compound & symmetry & method & total magnetic moment per atom [Bohr magnetons per atom] \\
\hline
LiRh4SbAs2 & P4/mmm & r2SCAN meta-GGA & 0.0 \\
NbRh & P4/mmm & r2SCAN meta-GGA & 0.0 \\
T2 phase W5SiB2 & - & r2SCAN meta-GGA & 0.0 \\
cubic Al4Mo & Im-3m & r2SCAN meta-GGA & 0.0 \\